Computed values

TaVO4 [I41md] by r2SCAN -> bulk modulus 232 GPa
Co3Ga2Al [P4/mmm] by r2SCAN -> quadrupole coupling size (Al) 2.06 MHz, highest NQR line (Al) 0.618 MHz
BaSr2PbO5 [Immm] by r2SCAN -> r2SCAN gap without the coupling 2.19 eV
NH4La(C2O4)2 [P2_1/c] by r2SCAN+rVV10 -> elastic constant (C46) 1.4 GPa
KMoP2O7 [P2_1/c] by r2SCAN+U -> quadrupole coupling size (Mo) 0.773 MHz, highest NQR line (Mo) 0.205 MHz
C26H46Si2 [P-1] by r2SCAN+rVV10 -> mean Bader charge (Si) 2.97 e, mean Bader charge (C) -0.24 e
ZrTiTe4 [P2/m], -1.2% biaxial strain in the (100) plane by r2SCAN+D3(BJ) (remark: without LO-TO splitting) -> highest zone-center phonon frequency 254 cm-1
Sr2ZnGa4Al3 [P-4m2] by r2SCAN -> absorption of a small sphere in water (400 to 700 nm) 10 μm²/μm³, absorption of a small sphere in water (700 to 1350 nm) 5.5 μm²/μm³
ordered CdGe0.5Si0.5P2 [I-4], Si vacancy defect (Vac_Si) by r2SCAN with HSE06 band edges -> zero phonon line (hole capture at charge -1) 1.57 eV, relaxation energy (hole capture at charge -1) 0.34 eV, mean phonon energy (hole capture at charge -1) 16 meV, classical barrier to nonradiative capture (hole capture at charge -1) 1.10 eV, emission peak if radiative (hole capture at charge -1) 1.23 eV, emission width at 300 K (hole capture at charge -1) 0.32 eV
CdSe [R3m], holes by HSE06+SOC -> highest power factor over relaxation time (300 K) 5.9 ×10¹⁰ W/(m K² s), highest power factor over relaxation time (600 K) 16 ×10¹⁰ W/(m K² s), highest power factor over relaxation time (900 K) 30 ×10¹⁰ W/(m K² s)
Sc4Os7Ge6 [Im-3m], Mg substituting for Sc, 1 in 8 by SOGGA -> density of states within about 0.4 eV of the Fermi level 0.737 states/eV per atom
BaCa2BiAs [P4mm] by r2SCAN+rVV10 -> hole mass (in the ab plane) 1.2 m_e, hole mass (along c) 2.2 m_e